First-principles data

AMSET (r2SCAN's bands fitted to HSE06's, with spin-orbit coupling) gives hawleyite (CdS) a μ_e (n = 10¹⁹ cm⁻³, 300 K, AMSET) of 252 cm2/V·s, a polar optical phonon scattering rate of electrons in the pure crystal at room temperature of 34.5 per ps and a polar optical phonon (POP) fraction of intrinsic electron scattering at room temperature of 92 %.